We ran r2SCAN with spin-orbit coupling on Cs3Au2Br (space group #63) and found that its valence-band-edge spin splitting calculated with r²SCAN is 0.000 meV, its r2SCAN Rashba coefficient αR at the valence band maximum is 0.00 eV Å, its CB-edge spin splitting Δc from r2SCAN is 0.000 meV, its CBM Rashba splitting parameter calculated with r²SCAN is 0.00 eV Å and its valence-band-edge valley splitting calculated with r²SCAN is 0.000 meV.